Simulation summary

Mg12Zn2In5 [No. 12] was studied in DFT (r2SCAN), where its Bader volume averaged over Mg sites equals 9.9 Å3, its Bader volume averaged over Zn sites equals 40.9 Å3 and its Bader volume averaged over In sites equals 44.5 Å3.

Within DFT (PBEsol), Ag2Cu3CoSn2 [No. 6] (at 6 GPa) is found to have a calculated energy band gap of 0.00 eV.

Within HSE06 + SOC, electron transport in As2Se2S [No. 12] is found to have a Seebeck coefficient (1e+18 cm⁻³ doping, 900 K) of -560 uV/K, a Seebeck coefficient (1e+19 cm⁻³ doping, 900 K) of -372 uV/K, a Seebeck coefficient (1e+20 cm⁻³ doping, 900 K) of -190 uV/K and a Seebeck coefficient (1e+21 cm⁻³ doping, 900 K) of -79 uV/K.

YZr5O12 [No. 1] was studied in hybrid DFT (HSE06), where its calculated energy band gap equals 2.20 eV.

Within DFT (r2SCAN), UAu2Sn [No. 139] is found to have an imaginary dielectric function ε2 (interband only) at 0.5 eV of 65, an imaginary dielectric function ε2 (interband only) at 0.75 eV of 52, an imaginary dielectric function ε2 (interband only) at 1 eV of 48, an imaginary dielectric function ε2 (interband only) at 1.25 eV of 45, an imaginary dielectric function ε2 (interband only) at 1.5 eV of 42 and an imaginary dielectric function ε2 (interband only) at 2 eV of 20.

Ti6Pd5Sn [No. 71] was studied in DFT (r2SCAN), where its volume per atom equals 16.1 Å^3/atom.

Within DFT (r2SCAN), Zr4VRu5 [No. 123] is found to have an E_form of -0.59 eV atom⁻¹.

nickel trialuminide [No. 12] was studied in DFT (PBEsol), where its lowest zone-center optical phonon frequency (negative if imaginary) equals 97.47 cm^-1.

Within LDA (VWN), LiYS2 [R-3m] is found to have a calculated direct band gap of 2.805 eV.

a (110)-oriented MoCr2Mn2 surface [No. 139] was studied in r²SCAN+rVV10, where its surface energy equals 2.53 J m-2.

a (110)-oriented BaPtP surface [No. 198] (terminated by Ba over BaPtP) was studied in DFT (r2SCAN), where its workfunction equals 1.85 eV.

a-SiO2/a-HfO2 (Mg oxide layer) was studied in DFT (r2SCAN) (remark: a learned potential made the glass), where its additional thickness equals 1.50 angstrom and its energy difference ΔE per cation relative to the parent oxide crystal equals 0.069 eV.